First-principles data

With MPB, on r²SCAN with the gap of HSE06, we obtain for cubic perovskite strontium zirconate a smallest distance between the centers of two waveguides for 450 nm light of 829 nm.